CCoMgSc₂ (P4/mmm, No. 123) was studied in r²SCAN, where its energy above hull equals 127 meV/atom, its cohesive energy equals 4.69 eV/atom, its states at Fermi level equals 0.41 per eV per atom, its unenhanced Sommerfeld coefficient equals 4.85 mJ/(mol K²) and its density equals 3.86 g/cm³.
Fe₂La₇Zn (P4/mbm, No. 127) was studied in r²SCAN, where its energy above hull equals 132 meV/atom, its cohesive energy equals 3.77 eV/atom, its states at Fermi level equals 0.83 per eV per atom, its unenhanced Sommerfeld coefficient equals 19.5 mJ/(mol K²) and its density equals 6.24 g/cm³.
Ga₄Mg₈Sr (I4/mmm, No. 139) was studied in r²SCAN, where its energy above hull equals 45 meV/atom, its cohesive energy equals 2.25 eV/atom, its states at Fermi level equals 0.33 per eV per atom, its unenhanced Sommerfeld coefficient equals 10.0 mJ/(mol K²) and its density equals 3.36 g/cm³.
AgGa₁₂Sc₃ (P4/mmm, No. 123) was studied in r²SCAN, where its energy above hull equals 57 meV/atom, its cohesive energy equals 3.39 eV/atom, its states at Fermi level equals 0.36 per eV per atom, its unenhanced Sommerfeld coefficient equals 13.4 mJ/(mol K²) and its density equals 6.56 g/cm³.
ErTlZn (P6₃/mmc, No. 194) was studied in r²SCAN (remark: 4f levels left out), where its energy above hull equals 60 meV/atom, its states at Fermi level equals 0.48 per eV per atom, its unenhanced Sommerfeld coefficient equals 3.39 mJ/(mol K²), its density equals 10.9 g/cm³ and its formation energy with spin-orbit coupling equals -0.396 eV/atom.
Within r²SCAN, As₃InZn₄ (R3̄m, No. 166) is found to have an energy above hull of 93 meV/atom, a cohesive energy of 2.25 eV/atom, a states at Fermi level of 0.11 per eV per atom, an unenhanced Sommerfeld coefficient of 2.08 mJ/(mol K²) and a density of 5.87 g/cm³.
Within r²SCAN, VRu2Ir (Amm2) is found to have an energy above hull of 28 meV/atom, a cohesive energy of 6.38 eV/atom, a states at Fermi level of 0.96 per eV per atom, an unenhanced Sommerfeld coefficient of 9.08 mJ/(mol K²), a density of 13.63 g/cm³ and a formation energy with spin-orbit coupling of -0.291 eV/atom.
Within r²SCAN, Rb2InAt6O18 (R-3) is found to have an energy above hull of 64 meV/atom, a states at Fermi level of 0.35 per eV per atom, an unenhanced Sommerfeld coefficient of 22.1 mJ/(mol K²), a density of 7.15 g/cm³ and a formation energy with spin-orbit coupling of -0.548 eV/atom.
Ga₃NiRh₂Ti₃ (P6̄2m, No. 189) was studied in r²SCAN, where its energy above hull equals 0.0 meV/atom, its cohesive energy equals 4.98 eV/atom, its states at Fermi level equals 0.21 per eV per atom, its unenhanced Sommerfeld coefficient equals 4.50 mJ/(mol K²) and its density equals 7.89 g/cm³.
Within r²SCAN, Cu₅GaZn₂ (I4/mmm, No. 139) is found to have an energy above hull of 9 meV/atom, a cohesive energy of 3.26 eV/atom, a states at Fermi level of 0.26 per eV per atom, an unenhanced Sommerfeld coefficient of 4.96 mJ/(mol K²) and a density of 8.75 g/cm³.
Ti2CAs (P63/mmc) was studied in r²SCAN, where its energy above hull equals 14 meV/atom, its cohesive energy equals 5.97 eV/atom, its states at Fermi level equals 0.64 per eV per atom, its unenhanced Sommerfeld coefficient equals 6.04 mJ/(mol K²) and its density equals 5.72 g/cm³.
MgNiRuSc (F4̄3m, No. 216) was studied in r²SCAN, where its energy above hull equals 102 meV/atom, its cohesive energy equals 4.45 eV/atom, its states at Fermi level equals 0.57 per eV per atom, its unenhanced Sommerfeld coefficient equals 5.36 mJ/(mol K²) and its density equals 6.31 g/cm³.